First-principles data

## Ti₂Ga₃ on a silicon(111) substrate
r²SCAN with HSE06 band edges results
remark: this method failed its lab check
n-SBH: 0.38 eV
p-SBH: 0.74 eV

## copper on an indium phosphide (110) substrate
r²SCAN with HSE06 band edges results
remark: this method failed a lab check: a barrier's change between two contacts on one III–V crystal; this method failed a lab check: a barrier's change between two nitrides or other such compounds on Si or Ge
n-SBH: 0.262 eV
p-SBH: 1.07 eV
experiment: Cu on InP: Schottky barrier for electrons = 0.5 eV ((110) face, 300 K, n-type, chemically etched surface, Richardson plot), Schottky barrier for holes = 0.85 eV ((110) face, 300 K, p-type, chemically etched surface, I-V)